Simulation summary

La2ZnRhO6 (space group R-3) | r2SCAN | interband ε2 at 0.5 eV: 9.2 | interband ε2 at 0.75 eV: 0.97 | interband ε2 at 1 eV: 0.04 | interband ε2 at 1.25 eV: 0.42 | interband ε2 at 1.5 eV: 1.2 | interband ε2 at 2 eV: 1.3
K2SrCdBiSb (space group Pmc2_1) | r2SCAN+rVV10 | Bader volume averaged over K sites: 23.8 Å3 | Bader volume averaged over Sr sites: 21.8 Å3 | Bader volume averaged over Cd sites: 27.8 Å3 | Bader volume averaged over Bi sites: 56.1 Å3 | Bader volume averaged over Sb sites: 50.5 Å3
Zr2CuGe2 (space group C2/m) | phonons alone in r2SCAN, at 300 K | r2SCAN electron mean free path at room temperature: 5.2 nm
BaAs3 (space group P2_1/c) | r2SCAN+rVV10 | principal EFG component Vzz at the Ba site: -5.41 ×10²¹ V/m² | EFG asymmetry parameter η at the Ba site: 0.42 | Ba quadrupolar coupling constant CQ (absolute value): 30.9 MHz | highest zero-field quadrupole resonance frequency of the Ba nuclei: 15.9 MHz
CoCr2Se4 (space group C2/m), (100) surface, ending in half a plane of Co over Se | r2SCAN | Co magnetic moment (topmost sites, within atomic spheres): 2.19 μB | Cr magnetic moment (topmost sites, within atomic spheres): 2.79 μB
Ni2In3(01-11) grown on MoSi2(001), lattice match 3 | r2SCAN+rVV10 | work of interfacial separation: 2.52 J m⁻² | minimum interfacial distance: 2.34 Å | work function of the film minus that of the substrate: -0.307 eV
SrPd5 (space group P6/mmm) | PBEsol (remark: without LO-TO splitting) | maximum zone-center phonon frequency (no LO-TO splitting): 255 cm^-1
HfTi2VO8 (space group C222) | SCAN (remark: doubtful: it includes the strain energy of another functional's geometry) | ΔEf: -3.30 eV per atom
Zr3Ru2Zn (space group P4/mmm) | r2SCAN | volume: 17.6 Å³/atom
LiAlO2 (space group I41/amd) | r2SCAN | Pugh ratio (K/G): 1.20 | longitudinal speed of sound: 10.1 km s⁻¹ | shear wave velocity: 6.35 km s⁻¹ | mean sound speed: 7.00 km s⁻¹ | Debye temperature: 1052 K | minimum lattice thermal conductivity: 3.2 W/(m K) [measured: LiAlO2 (phase not stated): Debye temperature 676 K (calorimetric, low-temperature heat capacity)]
amorphous Ge48Se32Te20 | r2SCAN+rVV10 (remark: a learned potential made the glass) | mean Born charge of Ge: 2.16 e | mean Born charge of Se: -2.14 e | mean Born charge of Te: -1.75 e
Mg3LaY2Ir3 (space group Amm2), (010) surface, 18.8 Å film | LDA | work function: 3.26 eV